DFT results

formula	space group	theory	formation enthalpy [eV atom⁻¹]
MgFeTiO4	P41	r2SCAN+U	-2.72